Calculated properties

- triclinic Ga2Si4O11 (P1): r2SCAN volume of the conventional unit cell (17 atoms) 232.7 Å³
- triclinic C9H12ClCuN5O6 (P-1): r2SCAN+rVV10 volume of the conventional unit cell 673.9 Å³, number of atoms in the cell 68
- wurtzite zinc(II) sulfide (P6_3mc): PBE+D3(BJ) volume of the conventional unit cell (Z = 2) 77.65 Å³
- rhombohedral Bi2SnMg (R3m): PBE volume of the conventional unit cell (hexagonal axes, 12 atoms) 458.0 Å³, volume per atom 38.17 Å³
- orthorhombic Hg3AgTe3I (Amm2): r2SCAN volume of the conventional unit cell 571.5 Å³, number of atoms in the cell 16
- monoclinic BaCO3 (P21/m): PET-OMAD-S (machine-learned potential) volume of the conventional unit cell 154.9 Å³, number of formula units Z 2
- orthorhombic Pt2AuLa (Cmcm): r2SCAN volume of the conventional unit cell (16 atoms) 335.7 Å³
- hexagonal Sr2Zn2GeSn (P-6m2): optB88-vdW volume of the conventional unit cell 162.5 Å³, number of formula units Z 1
- tetragonal ZnAg2SiO4 (I-42m): r2SCAN volume of the conventional unit cell 204.7 Å³, number of atoms in the cell 16
- tetragonal Bi2SnZn (I-42d): PET-OMat-S (machine-learned potential) volume of the conventional unit cell 581.6 Å³, number of atoms in the cell 16
- wolframite InTaO4 (P2/c): HSE06 volume of the conventional unit cell (Z = 2) 144.7 Å³
- tetragonal AlZnLa (P4/nmm): PET-OMAD-S (machine-learned potential) volume of the conventional unit cell 132.0 Å³, number of formula units Z 2
- orthorhombic CrMgCaO4 (Fmm2): SevenNet-0 (machine-learned potential) (remark: not the ground state) volume of the conventional unit cell (Z = 4) 322.8 Å³
- monoclinic RhAg2SrF8 (P2/m): r2SCAN volume of the conventional unit cell 170.5 Å³, number of formula units Z 1, volume per atom 14.21 Å³
- monoclinic NaTe (C2/m): LDA volume of the conventional unit cell (8 atoms) 223.6 Å³, volume per atom 27.96 Å³
- tetragonal GaZn2BaGe (I-4m2): PBEsol volume of the conventional unit cell 211.7 Å³, number of atoms in the cell 10
- orthorhombic ZnInTlSiTe4 (I222): SevenNet-0 (machine-learned potential) volume of the conventional unit cell (16 atoms) 507.0 Å³
- Mn3PtBe (I4mm): r2SCAN volume of the conventional unit cell (10 atoms) 133.7 Å³
- hexagonal Ni7Nb (P-6m2): LDA volume of the conventional unit cell (8 atoms) 85.97 Å³
- gray tin (elemental tin): r2SCAN volume of the conventional unit cell 281.4 Å³, number of atoms in the cell 8
- trigonal TaTiB2N (P3m1): PBEsol volume of the conventional unit cell (5 atoms) 46.45 Å³, volume per atom 9.290 Å³
- orthorhombic Sn2CdPbSe4 (Pmmm): B3PW91 volume of the conventional unit cell 215.7 Å³, number of atoms in the cell 8, volume per atom 26.96 Å³
- monoclinic Pd4ZrHf3Ge4 (Pm): PET-OMat-S+D3(BJ) (machine-learned potential) volume of the conventional unit cell (12 atoms) 198.9 Å³, volume per atom 16.57 Å³
- TlCu2Te2 (I4/mmm): r2SCAN volume of the conventional unit cell 250.2 Å³, number of atoms in the cell 10, volume per atom 25.02 Å³
- B2 MnNi (Pm-3m): HISS volume of the conventional unit cell 26.01 Å³, number of formula units Z 1
- tetragonal Cd4SSe2Te (P-4m2): PET-MAD-S 1.6 (machine-learned potential) volume of the conventional unit cell 235.1 Å³, number of formula units Z 1
- rhombohedral GaNi2BiO6 (R3): PBE+U volume of the conventional unit cell (hexagonal axes) 337.8 Å³, number of formula units Z 3
- tetragonal Pd2SrP4 (I4/mmm): r2SCAN volume of the conventional unit cell 271.4 Å³, number of formula units Z 2, volume per atom 19.39 Å³
- tetragonal Al2S2Te (I4_1md): HSE06 volume of the conventional unit cell (20 atoms) 513.6 Å³, volume per atom 25.68 Å³
- MoPt5Cu4 (P4/mmm): MACE-MPA-0 (machine-learned potential) volume of the conventional unit cell (Z = 1) 142.1 Å³
- ZrTi2Ga4 (I4/mmm): r2SCAN volume of the conventional unit cell (Z = 2) 231.6 Å³
- orthorhombic BeZnTe2 (Pna2_1): r2SCAN+rVV10 volume of the conventional unit cell 401.3 Å³, number of atoms in the cell 16